DFT results

Calculations on 2H-MoTe2 with r2SCAN+rVV10 yield a specific heat c at T = 300 K of 0.202 J/g·K.